We ran hybrid DFT (HSE06) on the V_Ta defect in trirutile zinc tantalate and found that its ε(0/−5) − E_v is 1.64 eV and its E_c − ε(0/−5) is 2.83 eV.